| Crystal | Space group | Functional | Conventional cell volume (Z = 2) [Å³] |
|---|---|---|---|
| PbBiO2Br | I4mm, No. 107 | r2SCAN | 207.5 |